{"compound": "Sc2ZrZn5", "space_group": "I4/mmm, no. 139", "method": "r²SCAN", "EFG Vzz (Sc) [×10²¹ V/m²]": -0.03, "EFG Vzz (Zr) [×10²¹ V/m²]": -3.81, "electric field gradient asymmetry η at the zirconium nucleus": 0.00, "magnitude of e²qQ/h at the Zr site [MHz]": 16.2, "highest NQR transition frequency for Zr [MHz]": 4.86}
{"compound": "Zr6AuTe2", "space_group": "P-62m, no. 189", "method": "r²SCAN", "EFG Vzz (Te) [×10²¹ V/m²]": -1.58, "electric field gradient asymmetry η at the tellurium nucleus": 0.00}
{"compound": "BaHfPt", "space_group": "P4/nmm", "method": "r²SCAN", "EFG Vzz (Ba) [×10²¹ V/m²]": -6.20, "electric field gradient asymmetry η at the barium nucleus": 0.00, "magnitude of e²qQ/h at the Ba site [MHz]": 35.4, "highest NQR transition frequency for Ba [MHz]": 17.7, "electric field gradient asymmetry η at the hafnium nucleus": 0.00}
{"compound": "Nb2Mo8Mn", "space_group": "C2/m, no. 12", "method": "r²SCAN", "EFG Vzz (Nb) [×10²¹ V/m²]": -2.10, "electric field gradient asymmetry η at the niobium nucleus": 0.84, "magnitude of e²qQ/h at the Nb site [MHz]": 16.3, "highest NQR transition frequency for Nb [MHz]": 2.55, "EFG Vzz (Mn) [×10²¹ V/m²]": -0.32, "electric field gradient asymmetry η at the manganese nucleus": 0.38}
{"compound": "KAgScCl5", "space_group": "C2/c", "method": "r²SCAN+rVV10", "EFG Vzz (Sc) [×10²¹ V/m²]": 2.09, "electric field gradient asymmetry η at the scandium nucleus": 0.80, "magnitude of e²qQ/h at the Sc site [MHz]": 11.1, "highest NQR transition frequency for Sc [MHz]": 2.22}
{"compound": "ordered Cs0.25Rb0.75Cl", "space_group": "Pm-3m, no. 221", "method": "r²SCAN+rVV10", "EFG Vzz (Cs) [×10²¹ V/m²]": 0.00, "EFG Vzz (Rb) [×10²¹ V/m²]": 0.00}
{"compound": "VRhH", "space_group": "P4/mmm, no. 123", "method": "r²SCAN", "EFG Vzz (H) [×10²¹ V/m²]": -0.21, "electric field gradient asymmetry η at the hydrogen nucleus": 0.00, "magnitude of e²qQ/h at the H site [MHz]": 0.015, "highest NQR transition frequency for H [MHz]": 0.011}
{"compound": "ordered Hf0.25Zr0.75S2", "space_group": "R-3m, no. 166", "method": "r²SCAN+rVV10", "EFG Vzz (Hf) [×10²¹ V/m²]": -1.41, "electric field gradient asymmetry η at the hafnium nucleus": 0.00, "magnitude of e²qQ/h at the Hf site [MHz]": 115, "highest NQR transition frequency for Hf [MHz]": 24.5, "EFG Vzz (Zr) [×10²¹ V/m²]": -0.50, "electric field gradient asymmetry η at the zirconium nucleus": 0.75}
{"compound": "K4MgH6", "space_group": "P4/mnc, no. 128", "method": "r²SCAN", "EFG Vzz (K) [×10²¹ V/m²]": -3.32, "electric field gradient asymmetry η at the potassium nucleus": 0.17, "magnitude of e²qQ/h at the K site [MHz]": 4.84, "highest NQR transition frequency for K [MHz]": 2.43, "EFG Vzz (Mg) [×10²¹ V/m²]": -1.62, "electric field gradient asymmetry η at the magnesium nucleus": 0.00}
{"compound": "C5H7ClN2NiO4", "space_group": "Pna21, no. 33", "method": "r²SCAN+rVV10", "EFG Vzz (Ni) [×10²¹ V/m²]": 6.78, "electric field gradient asymmetry η at the nickel nucleus": 0.68, "magnitude of e²qQ/h at the Ni site [MHz]": 26.6, "highest NQR transition frequency for Ni [MHz]": 14.3, "EFG Vzz (Cl) [×10²¹ V/m²]": 6.76, "electric field gradient asymmetry η at the chlorine nucleus": 0.21}
{"compound": "AgZnIn2", "space_group": "Amm2", "method": "r²SCAN", "EFG Vzz (Ag) [×10²¹ V/m²]": 4.98, "electric field gradient asymmetry η at the silver nucleus": 0.26, "EFG Vzz (Zn) [×10²¹ V/m²]": 3.94, "electric field gradient asymmetry η at the zinc nucleus": 0.06, "magnitude of e²qQ/h at the Zn site [MHz]": 11.6, "highest NQR transition frequency for Zn [MHz]": 3.48}
{"compound": "C2H9N4O4P", "space_group": "Cc, no. 9", "method": "r²SCAN+rVV10", "EFG Vzz (P) [×10²¹ V/m²]": 4.57, "electric field gradient asymmetry η at the phosphorus nucleus": 0.29}